Computed values

crystal	symmetry	theory	remark	result
MoTeO6	R-3	r2SCAN	-	total spin moment 0.00 μB per formula unit
Sb2Co2Ga2O9	#55	PBE+U	-	magnetic moment per formula unit 0.00 μB
Mn2Fe2PtNi3	#38	PBEsol	another spin order may be lower	magnetic moment per formula unit 13.90 μB
GeS2-II	-	r2SCAN+rVV10	-	net moment 0.00 μB/formula unit
Cs2Mg2W3O12	P213	r2SCAN+U	-	net moment 0.00 μB/formula unit
Na2RuCl6	#148	LDA	another spin order may be lower	total spin moment 2.00 μB per formula unit
L12 PtCo3	-	rSCAN	-	total magnetic moment 6.26 μB/formula unit
CsSi8H	#11	HSEsol	-	M_tot per f.u. 0.00 μB
NdCrOS	#129	r2SCAN	4f moments left out	net magnetic moment 0.00 μB per formula unit
HfTi2Mo3C6	P6322	r2SCAN	-	M_tot per f.u. 0.00 μB
GdPt2	Fd-3m	optB86b-vdW	in its own antiferromagnetic order	total magnetic moment 0.00 μB/formula unit
D022 TiAl3	-	r2SCAN	-	magnetic moment 0.00 μB/formula unit
Y2Co2Ge2C	#12	r2SCAN	-	magnetic moment 0.00 μB per formula unit
LiCaMgSiN3	#12	r2SCAN	-	magnetic moment per formula unit 0.00 μB
LiBeAs	P63/mmc	r2SCAN+rVV10	-	total spin moment 0.00 μB per formula unit
AgNiVO4	Pnma	r2SCAN+rVV10	-	magnetic moment 0.00 μB per formula unit
Li2NiSnO4	#10	r2SCAN+U	-	magnetic moment 0.00 μB per formula unit
Sb4Se2S	#166	r2SCAN+D4	-	total spin moment per formula unit 0.00 μB
Pt15Sc16RuO56	#166	r2SCAN	the magnetic order is undecided	total spin moment 2.00 μB/formula unit
CeC3O6H3	#160	r2SCAN	-	total moment μ_tot 1.00 μB per formula unit
MoReS4	#187	rev-vdW-DF2	-	magnetic moment per formula unit 0.40 μB
GdInO3	#185	r2SCAN	the magnetic order is undecided	magnetic moment 2.33 μB/formula unit
CoNi2	#71	r2SCAN	-	total spin moment 3.3 μB/formula unit
CoNiAl2	#10	PBE	another spin order may be lower	magnetic moment per formula unit 0.78 μB
Sc3PdH4	#123	r2SCAN	-	magnetic moment 0.00 μB per formula unit
Ca2FeSnO6	#123	PBEsol	another spin order may be lower	net magnetic moment 3.37 μB/formula unit
VO(SeO3)F	#4	r2SCAN+rVV10	-	net moment 0.00 μB/formula unit
Fe2Co3RhSi2	#115	r2SCAN+rVV10	-	M_tot per f.u. 11.8 μB
Cs2Fe2O3Cl2	#155	PBE	-	magnetic moment per formula unit 0.00 μB
CuNi3	#221	PBEsol	-	magnetic moment per formula unit 1.45 μB
Sb8S3	R-3m	r2SCAN+D4	-	total spin moment 0.00 μB per formula unit
HgFe2Br8	#12	r2SCAN+U+rVV10	-	magnetic moment 0.00 μB per formula unit